Computed values

Calculations on Y4Cu3Zn (Pmmm) with r2SCAN yield an Y 4d partial density of states at the Fermi level per eV per Y atom of 0.74, a Cu 3d partial density of states at the Fermi level per eV per Cu atom of 0.085 and a Zn 3d partial density of states at the Fermi level per eV per Zn atom of 0.013. With r2SCAN, we obtain for Zr<sub>3</sub>CSe<sub>3</sub> (P2<sub>1</sub>/m) an avg. Bader vol. (Zr) of 13.3 Å³, an avg. Bader vol. (C) of 16.2 Å³ and an avg. Bader vol. (Se) of 28.0 Å³. With r2SCAN, we obtain for the (110) surface of Sc2FeRh5B2 (P4/mbm) (ending in 2 Fe over ScRh2) a workfunction of 3.8 eV. With r2SCAN, we obtain for ZrNa<sub>2</sub>GeO<sub>5</sub> (P2<sub>1</sub>/c) an average Bader charge of Na of 0.88 e, an average Bader charge of Zr of 2.70 e, an average Bader charge of Ge of 2.45 e and an average Bader charge of O of -1.38 e. Calculations on Ga<sub>2</sub>V<sub>2</sub>Y (I4/mmm) with r2SCAN yield a min. optical phonon freq. at Γ (imag. as negative) of 141.0 1/cm. Calculations on NaFe4N4 (P1) with r2SCAN+DMFT at 600 K with a fixed double counting, paramagnetic yield a paramagnetic DMFT band gap of 0.0 eV, a largest DMFT instantaneous on-site magnetic moment (z component) of 2.15 μB and a maximum persistent local magnetic moment along one axis in the paramagnetic state (DMFT) of 0.99 μB. Calculations on BiTi<sub>2</sub>N (P6<sub>3</sub>/mmc) with r2SCAN yield an EFG V<sub>zz</sub> (Ti) of 2.09 ×10²¹ V/m², a Ti quadrupolar asymmetry parameter η<sub>Q</sub> of 0.00, a Ti quadrupolar coupling magnitude of 12.5 MHz, a max. NQR freq. (Ti) of 2.68 MHz, an EFG V<sub>zz</sub> (Bi) of -55.8 ×10²¹ V/m² and a Bi quadrupolar asymmetry parameter η<sub>Q</sub> of 0.00. With r2SCAN, we obtain for HfTiMnRh (P4mm) a reflectance (λ = 450 nm) of 57 %, a reflectance (λ = 550 nm) of 53 %, a reflectance (λ = 633 nm) of 52 % and a reflectance (λ = 650 nm) of 53 %. Calculations on valence-band holes in Ag<sub>2</sub>GeTe<sub>2</sub>Se (Cmc2<sub>1</sub>) with HSE06 + spin-orbit coupling yield a Seebeck coefficient at 900 K and a carrier concentration of 1e+18 cm⁻³ of -141 μV K⁻¹, a Seebeck coefficient at 900 K and a carrier concentration of 1e+19 cm⁻³ of 337 μV K⁻¹, a Seebeck coefficient at 900 K and a carrier concentration of 1e+20 cm⁻³ of 298 μV K⁻¹ and a Seebeck coefficient at 900 K and a carrier concentration of 1e+21 cm⁻³ of 111 μV K⁻¹. Calculations on Bi<sub>2</sub>BaO<sub>4</sub> (Cmcm) with r2SCAN yield a reciprocal of the direction-averaged inverse hole effective mass of 1.308 mₑ. With DD-RSH-CAM, we obtain for Li on Zn's site in Zn3TeS2 (Cc) (site 4a at 0.04 0.24 0.5) (remark: further charges may be stable) a (-/0) charge transition level above the VBM of 0.50 eV and a (-/0) charge transition level below the CBM of 2.58 eV. With r2SCAN, we obtain for RhLaTe (P3m1) a mean imaginary part of the interband dielectric function from 800 to 2500 nm of 11. With r2SCAN+rVV10, we obtain for C<sub>26</sub>H<sub>32</sub>N<sub>2</sub>O<sub>8</sub> (P-1) an electron band mass of 6.30 mₑ. With r2SCAN+U, we obtain for VCs<sub>2</sub>F<sub>4</sub> (I4/mmm) (for T = 300 K) a median mean free path of heat-carrying phonons of 27 nm, a κ-weighted median phonon speed of 2.0 km/s and a median heat-carrier lifetime of 12 ps. Calculations on PrMg2Cu9 (P63/mmc) with r2SCAN yield an absorption cross section per unit volume of a small sphere in water from 400 to 700 nm of 22 μm²/μm³ and an absorption cross section per unit volume of a small sphere in water from 700 to 1350 nm of 2.3 μm²/μm³. With HSE06 + spin-orbit coupling, we obtain for n-type conduction in ZrAlCuS<sub>4</sub> (Imma) a Seebeck coefficient at 300 K and a carrier concentration of 1e+18 cm⁻³ of -354 μV K⁻¹, a Seebeck coefficient at 300 K and a carrier concentration of 1e+19 cm⁻³ of -171 μV K⁻¹ and a Seebeck coefficient at 300 K and a carrier concentration of 1e+20 cm⁻³ of -57 μV K⁻¹.